crystal  space group  functional  remark  result
In4N3P  P3m1  r2SCAN meta-GGA  -  volume of the conventional unit cell (Z = 1) 142.3 Å³
SrPb4SeS4  Imm2  GAM  -  unit cell volume (Z = 2) 588.5 Å³
AlCl2F  Cmc21  optB86b-vdW  -  volume of the unit cell (Z = 4) 425.8 Å³
Mg4Zn3CdIn4  P-43m  PET-OMat-S (machine-learned potential)  -  cell volume 279.4 Å³; number of formula units Z 1; volume per atom 23.29 Å³
B2PSb  C2/m  PET-OMat-S (machine-learned potential)  -  unit cell volume 103.9 Å³; number of atoms in the cell 8
CrMn2GeC  I4/mcm  r2SCAN meta-GGA  -  unit cell volume (20 atoms) 237.2 Å³
FeAlO4  P21/c  DFT (PBEsol)  not the ground state  volume of the conventional unit cell 107.0 Å³; number of atoms in the cell 12
HfMoO5  C2/c  HSE06 hybrid DFT  doubtful: it relaxed to a cell whose proportions differ from the given one's by over 8%  unit cell volume (28 atoms) 481.9 Å³
SnBi  Cmce  MACE-MPA-0 (machine-learned potential)  -  unit cell volume (Z = 8) 484.0 Å³
KSbS3  P21  r2SCAN meta-GGA  -  volume of the unit cell (10 atoms) 291.1 Å³
PtB  Cmcm  HSE06 hybrid DFT  -  conventional cell volume 85.18 Å³; number of atoms in the cell 8; volume per atom 10.65 Å³
K6NiPtH2S4O12Cl4  Cm  r2SCAN meta-GGA  -  cell volume V 1097 Å³; number of formula units Z 2; volume per atom 18.28 Å³
CdGaSbSe  R3m  r2SCAN meta-GGA  -  unit-cell volume (hexagonal axes, 12 atoms) 346.4 Å³; volume per atom 28.87 Å³
InGaN2  P-4m2  DFT-LDA  -  volume of the conventional unit cell 52.40 Å³; number of formula units Z 1
CaZnBiSb  I4/mmm  HSE06 hybrid DFT  -  volume of the unit cell 432.2 Å³; number of formula units Z 4
MnGaGe  P4/nmm  r²SCAN-L  doubtful  unit-cell volume 90.47 Å³; number of formula units Z 2
Nb2RuNiSn2  I-42d  r2SCAN meta-GGA  -  unit cell volume (Z = 4) 449.3 Å³
In2Ga2AlN5  Imm2  GFN1-xTB (tight binding)  -  conventional cell volume 287.3 Å³; number of atoms in the cell 20
Li2Al5H  I-4m2  r2SCAN meta-GGA  -  conventional cell volume 235.7 Å³; number of atoms in the cell 16
VNi12Si3  P4/mmm  r2SCAN meta-GGA  -  volume of the unit cell (Z = 1) 168.2 Å³; volume per atom 10.51 Å³
KCuCl2  P4/mmm  AM05  -  unit-cell volume (Z = 1) 94.14 Å³
Sc2ZrN3  Immm  DFT (PBEsol)  -  unit cell volume (Z = 2) 136.0 Å³
InGa2BP4  Pm  r2SCAN meta-GGA  -  unit cell volume (8 atoms) 152.4 Å³
SrCa3Zr16C12N8  R-3m  r2SCAN meta-GGA  -  unit cell volume (hexagonal axes) 1596 Å³; number of formula units Z 3; volume per atom 13.30 Å³